First-principles data

[r2SCAN] TiGa2Al [I4/mmm]: electrons per atom (filled shells, Al 3p) = 1.9, band centre from the Fermi level (filled shells, Al 3p) = -4.15 eV